First-principles data

compound & space group & method & unit cell volume (4 atoms) [Å³] & volume per atom [Å³] \\
\hline
tetragonal WAg2Cu & No. 123 & EAM (force field) & 64.69 & 16.17 \\